{"compound": "tetragonal Al2Se2Te", "space_group": "I41md", "system": "-1.5% strain applied along the [100] axis", "method": "HLE17", "calculated minimum direct band gap [eV]": 3.061}
{"compound": "monoclinic magnesium iridium vanadium oxide (Mg6IrV11O36)", "space_group": "Cm", "method": "HSE06", "calculated E_gap [eV]": 2.17}
{"compound": "FrPaZrTe5", "space_group": "Pmma", "method": "r²SCAN+rVV10", "absolute local spin moment on Pa including SOC [Bohr magnetons]": 0.36}
{"compound": "monoclinic SbS6IF6", "space_group": "P2/c", "method": "r²SCAN+rVV10", "average QTAIM charge of Sb [e]": 3.40, "average QTAIM charge of S [e]": 0.11, "average QTAIM charge of I [e]": 0.29, "average QTAIM charge of F [e]": -0.73}
{"compound": "tetragonal TiSi4C5", "space_group": "I-4", "system": "+3.6% (001) biaxial strain, out-of-plane dimension fixed", "method": "PET-MAD-S 1.6 (machine-learned potential)", "strain energy [meV atom⁻¹]": 38.21, "avg. in-plane stress (+ = tension) [GPa]": 14.76}
{"compound": "tetragonal TaCo4Ga3 intermetallic", "space_group": "I4/mmm", "method": "r2SCAN", "photon-energy span of the hyperbolic band [eV]": 0.00, "C*": 3, "L*": 74.3, "CIELAB a*": 1, "CIE b*": -3, "plasma energy (minimum over polarisation directions) [eV]": 2.22}
{"compound": "tetragonal radium bismuth oxide (Ra3Bi2O6)", "space_group": "I4/mmm", "method": "r²SCAN shifted to the HSE06 gap + SOC", "calculated absorption onset relative to the band gap [eV]": 0.28, "direct absorption onset at α = 10 μm⁻¹ [eV]": 2.59, "direct absorption coefficient at 589 nm [per μm]": 4.3, "theoretical maximum power conversion efficiency of a 0.5 μm thick solar cell from direct absorption [%]": 24.3}
{"compound": "hexagonal calcium aluminum oxide (CaAl12O19)", "space_group": "P63mc", "method": "r2SCAN", "low-frequency dielectric constant": 15.4, "measured": "CaAl12O19 (P63/mmc): static permittivity 14.6 (298 K, at 1 MHz)"}
{"compound": "rhombohedral indium gallium vanadium oxide (In2GaVO6)", "space_group": "R3", "method": "r²SCAN+U shifted to the HSE06 gap", "calculated absorption onset relative to the band gap [eV]": 0.65, "direct absorption onset at α = 10 μm⁻¹ [eV]": 4.78, "direct absorption coefficient at 589 nm [per μm]": 0.00, "theoretical maximum power conversion efficiency of a 0.5 μm thick solar cell from direct absorption [%]": 3.7}
{"compound": "Ti4Ir2In5", "space_group": "P2/m", "method": "r2SCAN", "ρ × λ (worst axis) [×10⁻¹⁶ Ω m²]": 71.0}
{"compound": "Sr4BaZn", "space_group": "P4/mmm", "method": "r²SCAN+SOC", "near-Fermi-level density of states (DOS, window half-width ≈ 0.4 eV) [states/eV per atom]": 1.176}
{"compound": "rhombohedral ordered Si0.5Ge0.3Sn0.2", "space_group": "R3m", "system": "at 1 GPa", "method": "PET-OMat-S (machine-learned potential)", "lowest zone-center optical phonon frequency (negative if imaginary) [cm-1]": 37.16}